First-principles data

Task: estimate the r²SCAN result for orthorhombic SrAlON (space group #29).
Answer: mean phonon frequency (Sr) 132 cm-1, mean phonon frequency (Al) 448 cm-1, mean phonon frequency (O) 349 cm-1 and mean phonon frequency (N) 574 cm-1

Q: What does r²SCAN give for hexagonal CaNi6Ge4 (space group #187)?
A: The resistivity times mean free path along worst axis is 22.7 ×10⁻¹⁶ Ω m².

Q: What does r2SCAN+U shifted to the HSE06 gap give for NaMnF3 (space group Pnma)?
A: The onset of direct absorption at 1 per μm is 5.91 eV, the calculated onset above band gap is 0.91 eV, the onset of direct absorption at 10 per μm is 6.92 eV, the direct absorption at 589 nm is 0.00 per μm and the efficiency of an ideal solar cell 0.5 μm thick by direct absorption is 0.0 %.

Task: estimate the r2SCAN+rVV10 result for R-3m CuGaO2(01-12) on F-43m TaRuSb(110).
Answer: work of separation 1.84 J/m², shortest distance across 2.04 Å and interface dipole -0.24 eV

Q: What does r²SCAN give for andalusite (Al2SiO5) (+5.4% shear, axes [100] and [001])?
A: The mean distance to the nearest neighbour is 1.697 Å, the shortest distance from Si to its first shell of neighbours is 1.620 Å and the longest distance from Si to its first shell of neighbours is 1.644 Å.

Q: What does HSE give for monoclinic Sc3In2Se6 (space group #12)?
A: The calculated band gap is 0.00 eV.

Q: What does r2SCAN+rVV10 with HSE06 band edges give for a Pt3Sn(111) coating on MgF2(110)?
A: The electron barrier is 3.32 eV.

Q: What does r²SCAN give for Rb2BaCd2O4 (space group C2/m)?
A: The lowest optical phonon at the zone centre (negative if imaginary) is 57.64 cm⁻¹.

Q: What does r²SCAN give for cubic CaLaAlSiO6 (space group #216)?
A: The shear modulus is 148 GPa and the Young's modulus is 363 GPa.

Task: estimate the r²SCAN result for tetragonal MgNiRh2C (space group #123).
Answer: unscreened plasma energy of free electrons 2.08 eV, least unscreened plasma energy over polarisations 1.92 eV, lowest plasmon 16.25 eV, plasmonic quality −ε1/ε2 at 633 nm 0.24, sunlight absorbed by an opaque piece 41 % and daylight through a 10 nm film 24 %

Q: What does r²SCAN give for monoclinic Ti8GaGe2 (space group #12)?
A: The resistivity times mean free path along worst axis is 89.9 ×10⁻¹⁶ Ω m².

Task: estimate the r2SCAN+rVV10 result for monoclinic C7H11N3O5 (space group #4).
Answer: formation energy -0.46 eV/atom

Q: What does r2SCAN+U give for triclinic CsFeSbF6 (space group #1)?
A: The energy above hull is 82 meV/atom, the density is 4.14 g/cm³ and the formation energy with spin-orbit coupling is -2.598 eV/atom.

Task: estimate the r2SCAN+rVV10 result for rhombohedral InHf4Te8 (space group #166).
Answer: states at the Fermi level per eV per atom of its element (In 5s) 0.11, states at the Fermi level per eV per atom of its element (In 5p) 0.041, states at the Fermi level per eV per atom of its element (Hf 5d) 0.80, states at the Fermi level per eV per atom of its element (Te 5s) 0.009 and states at the Fermi level per eV per atom of its element (Te 5p) 0.092

Task: estimate the r2SCAN+rVV10 result for ZrSeS on WSSe.
Answer: binding energy 15.6 meV/Å², spacing 3.48 Å and interface dipole 0.0888 eV

Task: estimate the r2SCAN+rVV10 result for CaSb4Te7 (space group P-3m1).
Answer: highest phonon frequency 228 cm-1, highest longitudinal phonon frequency at gamma 228 cm-1, mean phonon frequency 96 cm-1, Debye temperature of the mean phonon frequency 185 K, widest phonon gap 0 cm-1 and zero point energy 17.9 meV/atom

Q: What does r²SCAN give for orthorhombic BaCu7Zn5 (space group #44)?
A: The colour CIELAB (L*) is 87, the colour CIELAB (a*) is 3, the colour CIELAB (b*) is 9 and the colour CIELAB (C*) is 9.

Task: estimate the r2SCAN+U result for rhombohedral Ni2ScTaO6 (space group #146).
Answer: Curie temperature 34 K, mean field temperature 52 K, Curie Weiss temperature -60 K and magnon bandwidth 15 meV

Task: estimate the r²SCAN result for Sc3Ru2Pd (space group P4/mmm).
Answer: phonon energy below which half of the resistivity at 77 K lies 15 meV

Q: What does a dielectric-dependent hybrid with spin–orbit coupling give for the β-AlGaO3/β-Al0.5In0.25Ga1.25O3 heterojunction, pseudomorphic on β-Ga2O3(010) (remark: this method failed a lab check: barrier for holes)?
A: The hole barrier from the first layer into the second is -0.090 eV.

Task: estimate the r2SCAN+DMFT at 600 K with a fixed double counting result for tetragonal Zr9CoPd8CuPb9 (space group #119) (double counting: fixed, bands: r2scan, kelvin: 600).
Answer: magnetic ions' share of the states at the poorer edge of the gap by DMFT, taken as 0 if there is no gap or a wide band sets it 0.00 %

Q: What does r2SCAN+rVV10 give for triclinic AgMn(IO3)3 (space group #2)?
A: The formation energy is -0.64 eV/atom.

Q: What does r2SCAN with spin–orbit coupling give for tetragonal LiBiPt2O4 (space group #129)?
A: The valence spin splitting is 0.00 meV, the valence spin splitting coefficient α is 0.00 eV Å, the conduction spin splitting is 0.00 meV and the conduction spin splitting coefficient α is 0.00 eV Å.

Task: estimate the r²SCAN result for monoclinic scandium aluminate (space group #11).
Answer: rms displacement along one axis at 0 K (Sc) 0.039 Å, rms displacement along one axis at 0 K (Al) 0.042 Å and rms displacement along one axis at 0 K (O) 0.053 Å